DFT (r2SCAN) predicts that NiMnZr₁₂Te₄ in P6̄2m has a unit-cell volume (18 atoms) of 382.5 Å³. DFT-LDA predicts that HfAl₂BaO₆ in P4/mmm has a unit cell volume of 100.7 Å³ and a number of atoms in the cell of 10. DFT (r2SCAN) predicts that InIr₂Sc₆ in Immm has a volume of the conventional unit cell (Z = 4) of 772.6 Å³ and a volume per atom of 21.46 Å³. DFT (r2SCAN) predicts that CdCo3S4 in P-43m has a cell volume of 158.2 Å³ and a number of formula units Z of 1. vdW-DF3-opt1 predicts that CIN in Pmmn has a unit cell volume (6 atoms) of 149.9 Å³. DFT (r2SCAN) predicts that Be3WN4 in Pmn21 has a unit cell volume (Z = 2) of 142.4 Å³. DFT (r2SCAN) gives InKI₂ in R3m a unit cell volume (hexagonal axes, Z = 3) of 530.6 Å³. WC predicts that Ni₃PtPdGeSi₃ in Pm has a unit cell volume (Z = 1) of 116.8 Å³. DFT (r2SCAN) predicts that Ga₂Sc₂La in I4/mmm has a cell volume (10 atoms) of 242.1 Å³. rMS-RPBEl gives Ru2Sn3Pb in Fmm2 a conventional cell volume (Z = 4) of 480.3 Å³. DFT (r2SCAN) gives Ag4Cd3Sn in Pmma a volume of the unit cell of 311.2 Å³, a number of atoms in the cell of 16 and a volume per atom of 19.45 Å³. r2SCAN+rVV10 gives PdLa₇Br₁₂ in R3̄ a unit cell volume (hexagonal axes, 60 atoms) of 2078 Å³.